Formula & Space group & Method & Computed Eg [eV] & expt. \\
\hline
ε-TaN & P-62m & HSE06 & 0.0 & band gap = 0 eV (ε, hexagonal, a metal, no gap) \\
BaAs2Se4 & Cc & HSE06 & 1.9 & - \\